DFT results

Experiment gives CuInTe2 (I-42d) a band gap of 0.96 eV (chalcopyrite, 300 K). chalcopyrite copper indium ditelluride was studied in DFT (PBEsol) (remark: doubtful: the gap is so narrow that the bands may be crossed or inverted), where its theoretical smallest direct gap equals 0.051 eV.

AsPSe3 in R3 (gap: HSE06, wavelength: 589, thickness: 50) was studied in r2SCAN with independent particles and HSE06's gap, where absorption reaches 1 per μm (remark: by direct transitions alone, 0.10 eV above the indirect gap), where its photon energy at which absorption reaches 1 per μm equals 1.51 eV.

Within r2SCAN meta-GGA, PaCoGe in F-43m, #216 is found to have a theoretical band gap of 0.19 eV.

KZnSb in P63/mmc was studied in DFT (PBEsol), where its elastic constant C33 equals 29.90 GPa, its elastic constant C44 equals 12.09 GPa, its Poisson's ratio (Hill average) equals 0.216, its longitudinal speed of sound in a polycrystal equals 3.638 km/s, its transverse speed of sound in a polycrystal equals 2.190 km/s and its elastic Debye temperature equals 230.7 K.